r²SCAN gives the 99Ru Mössbauer spectrum of La2RuGa (P21/m) an isomer shift against Ru metal (Ru) of -0.03 mm/s, a quadrupole coupling (Ru) of -0.68 mm/s, a field gradient Vzz (Ru) of -8.84 ×10²¹ V/m² and a field gradient's asymmetry (Ru) of 0.73.

r²SCAN predicts that 99Ru Mössbauer spectroscopy of tetragonal Nb1 Ru1 Ta4 (#123) has an isomer shift against Ru metal (Ru) of -0.04 mm/s, a quadrupole coupling (Ru) of -0.60 mm/s, a field gradient Vzz (Ru) of -7.72 ×10²¹ V/m² and a field gradient's asymmetry (Ru) of 0.00.

r²SCAN predicts that the 99Ru Mössbauer spectrum of Sc6RuSb2 (P-62m) has an isomer shift against Ru metal (Ru) of 0.32 mm/s, a quadrupole coupling (Ru) of 0.61 mm/s, a field gradient Vzz (Ru) of 7.83 ×10²¹ V/m² and a field gradient's asymmetry (Ru) of 0.07.

r²SCAN predicts that 99Ru Mössbauer spectroscopy of tetragonal Au1 Rh2 Ru1 (#123) has an isomer shift against Ru metal (Ru) of 0.00 mm/s, a quadrupole coupling (Ru) of -0.18 mm/s, a field gradient Vzz (Ru) of -2.33 ×10²¹ V/m² and a field gradient's asymmetry (Ru) of 0.00.

r²SCAN gives 99Ru Mössbauer spectroscopy of cubic Hf1 Mg1 Pt1 Ru1 (#216) an isomer shift against Ru metal (Ru) of -0.39 mm/s and a quadrupole coupling (Ru) of 0.00 mm/s.

r²SCAN gives 99Ru Mössbauer spectroscopy of cubic Cu1 Ge1 Pd1 Ru1 (#216) an isomer shift against Ru metal (Ru) of -0.67 mm/s and a quadrupole coupling (Ru) of 0.00 mm/s.

r²SCAN gives 99Ru Mössbauer spectroscopy of monoclinic Al3 Ru1 Sc6 (#11) an isomer shift against Ru metal (Ru) of 0.02 mm/s, a quadrupole coupling (Ru) of -0.49 mm/s, a field gradient Vzz (Ru) of -6.27 ×10²¹ V/m² and a field gradient's asymmetry (Ru) of 0.78.

r²SCAN+rVV10 gives 99Ru Mössbauer spectroscopy of triclinic C$_{13}$H$_{15}$Cl$_2$NO$_3$Ru (#2) an isomer shift against Ru metal (Ru) of -0.65 mm/s, a quadrupole coupling (Ru) of 0.66 mm/s, a field gradient Vzz (Ru) of 8.51 ×10²¹ V/m² and a field gradient's asymmetry (Ru) of 0.41.

r²SCAN predicts that 99Ru Mössbauer spectroscopy of tetragonal Ru2 V2 Y1 (#139) has an isomer shift against Ru metal (Ru) of 0.43 mm/s, a quadrupole coupling (Ru) of -0.76 mm/s, a field gradient Vzz (Ru) of -9.78 ×10²¹ V/m² and a field gradient's asymmetry (Ru) of 0.00.

r²SCAN gives the 99Ru Mössbauer spectrum of Mg2RuSi (P63/mmc) an isomer shift against Ru metal (Ru) of -0.17 mm/s, a quadrupole coupling (Ru) of -0.49 mm/s, a field gradient Vzz (Ru) of -6.32 ×10²¹ V/m² and a field gradient's asymmetry (Ru) of 0.00.

r²SCAN predicts that 99Ru Mössbauer spectroscopy of tetragonal Ce1 O1 P1 Ru1 (#129) has an isomer shift against Ru metal (Ru) of -0.36 mm/s, a quadrupole coupling (Ru) of 0.45 mm/s, a field gradient Vzz (Ru) of 5.85 ×10²¹ V/m² and a field gradient's asymmetry (Ru) of 0.00.

r²SCAN gives 99Ru Mössbauer spectroscopy of tetragonal As1 N1 Ru1 Th1 (#129) an isomer shift against Ru metal (Ru) of -0.50 mm/s, a quadrupole coupling (Ru) of 0.34 mm/s, a field gradient Vzz (Ru) of 4.38 ×10²¹ V/m² and a field gradient's asymmetry (Ru) of 0.00.